Computed values

| formula | symmetry | case | functional | remark | result | experiment |
|---|---|---|---|---|---|---|
| Ca3Zn2Ga3 | Cmcm | - | DFT (r2SCAN) | - | occupation n_3d per Zn atom 10; barycentre of the filled part of the Zn 3d band referenced to the Fermi energy -7.28 eV; occupation n_4s per Ga atom 1.5; barycentre of the filled part of the Ga 4s band referenced to the Fermi energy -6.03 eV; occupation n_4p per Ga atom 3.2; barycentre of the filled part of the Ga 4p band referenced to the Fermi energy -1.78 eV | - |
| cobalt gallate | P4_122 | - | r2SCAN+U | - | ρ 6.07 g/cc | - |
| amorphous SiO2/predominantly crystalline HfO2 with an oxide layer of 75% strontium and 25% barium | - | - | r2SCAN with HSE06's opening | a learned potential made the glass | calculated slab band gap 4.623 eV | - |
| ScAlCO | P6_3mc | p-type transport | r2SCAN + SOC | - | thermoelectric power at 900 K and a carrier density of 1e+18 cm⁻³ 720 μV/K; thermoelectric power at 900 K and a carrier density of 1e+19 cm⁻³ 523 μV/K; thermoelectric power at 900 K and a carrier density of 1e+20 cm⁻³ 327 μV/K; thermoelectric power at 900 K and a carrier density of 1e+21 cm⁻³ 144 μV/K | - |
| VPt8 | I4/mmm | (110) face, top layer 3 Pt, then VPt2 | DFT (r2SCAN) | - | mean of the two principal surface stresses (tension positive) 2.3 N/m | - |
| Sn3SiS6 | R3 | - | hybrid DFT (HSE06) | - | hole conductivity effective mass (directional harmonic mean) 0.859 m0 | - |
| K2UOSe3 | Immm | - | hybrid DFT (HSE06) | - | calculated energy band gap 1.21 eV | - |
| NiPd9Cu2 | P4/mmm | - | DFT (r2SCAN) | - | average volume of nickel atoms by Bader partitioning 11.0 Å3; average volume of palladium atoms by Bader partitioning 15.1 Å3; average volume of copper atoms by Bader partitioning 11.2 Å3 | - |
| Ta3RuN | Cmcm | - | DFT (r2SCAN) | - | imaginary part of the dielectric constant due to interband transitions at 3 eV 17; imaginary part of the dielectric constant due to interband transitions at 5 eV 12 | - |
| BaSr2As2 | P-3m1 | Se at the As position (Se_As), in the growth that favours it most | r2SCAN+rVV10 with HSE06 band edges | - | E_f(q = +1, EF = E_VBM) -0.80 eV; E_f(q = 0, EF = E_VBM) 1.18 eV | - |
| Y2Pd4ZnAl3 | P-4m2 | - | DFT (r2SCAN) | - | Y 4d contribution to N(EF) in states per eV per Y atom 1.06; Pd 4d contribution to N(EF) in states per eV per Pd atom 0.28; Zn 3d contribution to N(EF) in states per eV per Zn atom 0.013; Al 3p contribution to N(EF) in states per eV per Al atom 0.68 | - |
| LiIn5S4Se4 | P-42m | - | SevenNet-0 (machine-learned potential) | - | E_f -0.64 eV per atom | - |
| inverse spinel nickel cobalt oxide | P4_122 | - | r2SCAN+U | - | ρ 5.90 g/cc | NiCo2O4 (spinel, Fd-3m): density 6.015 g/cm³ (X-ray density) |
| Lu2Mo3Si4 | Pnma | - | DFT (r2SCAN) | - | unscreened plasma frequency 0.85 eV; root mean square (RMS) electron velocity on the Fermi surface 1.43 ×10⁵ m/s; ρλ 107 ×10⁻¹⁶ Ω m²; minimum unscreened plasma frequency 0.74 eV; largest intraband plasma frequency 0.93 eV; resistivity × MFP along the best axis 85.3 ×10⁻¹⁶ Ω m² | - |
| anosovite-type tritantalum pentanitride | - | on the r2SCAN structure | r2SCANh | - | calculated smallest direct band-gap energy Eg,dir 2.45 eV | - |
| Rb5AgO2Te | P4/mmm | - | hybrid DFT (HSE06) | - | calculated energy band gap 2.39 eV | - |
| ZnInGaSe2S2 | C2 | at 600 K | DFT (r2SCAN) | - | cubic-to-harmonic force ratio in percent at classical thermal displacements 26; percentage contribution of four-phonon processes to the scattering of heat-carrying phonons 15; Wigner coherence term as a percentage of total κL 3 | - |
| Na4TlRh3O8 | R-3m | - | DFT (r2SCAN) | - | conduction-band density-of-states effective mass 2.9 m0; effective DOS Nc (T = 300 K) 1.3e+20 cm⁻³; energy distance from the lowest conduction band to the next 0.11 eV; effective mass (holes) 2.4 m0; mdh* 5.3 m0; effective density of states in the valence band at 300 K 3.1e+20 cm⁻³ | - |
| Ta4RhC2 | Cmcm | - | DFT (r2SCAN) | - | absorptive part ε2 of the interband dielectric function averaged from 800 to 2500 nm 45 | - |
| Ru3Al2Si3 | P-1 | Mg at the Al position (Mg_Al), site 2i at 0.05 0.64 0.27, in the growth that favours it most | r2SCAN with HSE06 band edges | - | defect formation energy with EF halfway between the VBM and CBM -0.37 eV | - |
| La3MgPd8 | R3m | - | DFT (r2SCAN) | - | shortest Pd–Pd distance 2.71 Å; dNN(Mg–Pd) 3.01 Å; dNN(La–Pd) 3.07 Å | - |
| AcZnPa2N5 | I4/mcm | - | DFT (r2SCAN) | - | zinc electric field gradient (Vzz) -5.03 ×10²¹ V/m²; quadrupole asymmetry parameter for zinc 0.00; magnitude of CQ(Zn) 14.9 MHz; maximum zinc nuclear quadrupole resonance (NQR) frequency 4.46 MHz; actinium electric field gradient (Vzz) -15.5 ×10²¹ V/m²; quadrupole asymmetry parameter for actinium 0.00 | - |
| Rb2SiAs2 | Ibam | - | r2SCAN+rVV10 | - | average volume of rubidium atoms by Bader partitioning 30.4 Å3; average volume of silicon atoms by Bader partitioning 13.6 Å3; average volume of arsenic atoms by Bader partitioning 41.9 Å3 | - |
| Mn3Ni4Zn | R-3m | - | DFT (r2SCAN) | - | E_f -0.28 eV per atom | - |